Simulation summary

Cd3S2Te (space group Cm), P1 order by MACE-MPA-0+D3(BJ) (machine-learned potential) → ΔE relative to the Imm2 configuration 11.68 meV/atom